Y₂Pt₅Cu₂Au intermetallic (space group P4/mbm) by r²SCAN -> first-neighbor distance r(Pt–Cu) 2.51 Å, first-neighbor distance r(Y–Cu) 2.64 Å, first-neighbor distance r(Pt–Au) 2.83 Å
C3 Ge7 Si4 (space group Cm), N substituting for C (N_C) (site 1 of 3), 1 out of 9 by GFN1-xTB (tight binding) -> DOS near E_F (about ±0.4 eV) 0.137 states/eV per atom
wurtzite ZnO, native Zn interstitial paired with Na substituting for Zn (Znᵢ–Na_Zn) by HSE (remark: Na_Zn–Zn_i(+1) has rearranged away from the named sites) -> magnetic moment (q = +1) 0 μB
barium gadolinium chloride (Ba₂GdCl₇) (space group P2₁/c) by r²SCAN+rVV10 -> root-mean-square displacement of chlorine atoms along a at 298 K 0.154 Å, root mean square displacement (RMSD) of Cl along the crystallographic b axis at 298 K 0.136 Å, u_rms,∥c(Cl, 298 K) 0.135 Å